DFT results

Crystal  Symmetry  Functional  Cohesive energy [eV atom⁻¹]  Density ρ [g cm⁻³]  Energy of formation including the spin-orbit interaction [eV atom⁻¹]
Rb3Y3NpTe8  R-3m  r2SCAN+rVV10  4.22  5.08  -1.525